Computed values

r2SCAN+U run on NiAl2GeO6 (R3) finished: bulk modulus = 240 GPa
DFT-r2SCAN run on Ba2Pd2Sn (C2/c) finished: bulk modulus = 48 GPa
r2SCAN+rVV10 run on SrCa2Te3 (Immm) finished: bulk modulus = 40 GPa
r2SCAN+U run on Ba2FeScO6 (Fm-3m) finished: bulk modulus = 150 GPa
PET-OMat-S (machine-learned potential) run on Mg3HgO4 (Pmm2) finished: bulk modulus = 112 GPa
DFT-r2SCAN run on K2B4O5(OH)4·H2O (P-1) finished: bulk modulus = 34 GPa
DFT-r2SCAN run on MgScCrS4 (Imma) finished: bulk modulus = 80 GPa
DFT-r2SCAN run on Sr2NiRh4Sb3 (P-4m2) finished: bulk modulus = 109 GPa
r2SCAN+U run on Cr2TiV2O10 (Pm) finished: bulk modulus = 124 GPa
DFT-r2SCAN run on Sr2Pd2Zn15 (R-3m) finished: bulk modulus = 78 GPa
DFT-r2SCAN run on TiGaGe (Cmcm) finished: bulk modulus = 116 GPa
DFT-r2SCAN run on Ca3Hg2 (P4/mbm) finished: bulk modulus = 34 GPa